[DFT (r2SCAN)] La2PdGe3 (Fmmm): unscreened Drude plasma frequency ħω_p = 2.52 eV, minimum unscreened plasma energy over polarizations = 2.34 eV, lowest plasmon frequency = 13.41 eV, opaque-surface solar absorptance α_sol = 51 %, visible light transmission (VLT) through a 10 nm film = 27 %, width of the photon-energy range with hyperbolic dispersion = 0.00 eV
[hybrid DFT (HSE06)] SrPtWO6 (P312): high-frequency dielectric constant ε∞ = 4.40, n = 2.10, refractive index anisotropy (Δn) = 0.497, electronic zero-frequency reflectivity R(0) = 0.125, αel = 16.1 Å³ per formula unit
[hybrid DFT (HSE06)] LiPu4F10 (P-1): calculated Eg (one spin channel) = 8.54 eV
[DFT (r2SCAN)] potassium nitrite (KNO2) (Cm) (remark: signs depend on the cell's orientation): d33 (SHG) = -0.75 pm/V, d12 (SHG) = 0.72 pm/V, d32 (SHG) = 0.67 pm/V, d31 (SHG) = -0.40 pm/V, d13 (SHG) = -0.37 pm/V, d11 (SHG) = 0.01 pm/V
[r2SCAN+rVV10 shifted to the HSE06 gap] As2Na3Ra (Immm): index of refraction for a-polarized light (589 nm) = 3.46, refractive index along the b axis at 589 nm = 3.59, c-axis refractive index at 589 nm = 2.97
[r2SCAN+U] Ba5Cr3O13 (P21): elastic constant C11 = 94.0 GPa, elastic constant C12 = 37.6 GPa, elastic constant C13 = 42.2 GPa, elastic constant C22 = 89.1 GPa, elastic constant C23 = 35.8 GPa, elastic constant C33 = 93.2 GPa
[r2SCAN with HSE06 band edges] lithium orthothioborate (Li3BS3) (Pnma), substitutional nitrogen on the sulfur site, Wyckoff 8d, x = 0.08, y = 0.59, z = 0.24: ZPL (e⁻ capture at q = 0) = 2.48 eV, relaxation energy for electron capture in charge state 0 = 1.37 eV, mean phonon energy ħω for electron capture at q = 0 = 49 meV, S (Huang–Rhys, lower bound) for e⁻ capture at q = 0 = 28.2, classical ΔEb for nonradiative electron capture at charge 0 = 0.22 eV, photoluminescence peak energy for radiative recombination of a conduction-band electron with the defect in charge state 0 = 1.11 eV
[DFT (r2SCAN)] Mg2O7Rb2Si2 (P-31m): magnetic moment = 0.00 μB per atom
[r2SCAN+rVV10] β-GeS2 (P21/c): modulus of rigidity (G) = 11.1 GPa, elastic modulus (E) = 26.7 GPa, Poisson's ratio σ = 0.21, density = 2.93 g/cm^3, bulk modulus = 12.7 GPa, universal anisotropy factor AU = 3.6; vs expt.: density = 2.89 g/cm³ (high-temperature form, single crystal, measured density); GeS2 (amorphous): shear modulus = 6.06 GPa (glass, listed for glass transition range), Young's modulus = 20 GPa, bulk modulus = 13.5 GPa
[HSE06+SOC] BaF4H2O2Te (Pmn21), holes (remark: The holes are so heavy that they may hop rather than move in bands, which the calculation assumes): Seebeck coefficient α for a doping density of 1e+18/cm³ at 600 K = 859 μV/K, Seebeck coefficient α for a doping density of 1e+19/cm³ at 600 K = 661 μV/K, Seebeck coefficient α for a doping density of 1e+20/cm³ at 600 K = 462 μV/K, Seebeck coefficient α for a doping density of 1e+21/cm³ at 600 K = 262 μV/K
[DFT (r2SCAN)] CoIr2La6Pd (R3): density of electronic states at εF = 0.68 per eV per atom
[Boltzmann equation in r2SCAN] β-germanium(IV) nitride: Wigner coherence term as a fraction of the total lattice thermal conductivity at 300 K (r2SCAN, Boltzmann transport) = 0.29 %, κL anisotropy (max/min) at 300 K from the r²SCAN phonon BTE = 2.69, κ_lat along the lowest-conductivity axis (T = 300 K, r²SCAN) = 39.0 W m⁻¹ K⁻¹, mean fractional phonon linewidth at T = 300 K from r²SCAN Boltzmann transport calculations = 0.22 %, lattice thermal conductivity (κxx + κyy + κzz)/3 at 300 K (r2SCAN, BTE) = 60.90 W m⁻¹ K⁻¹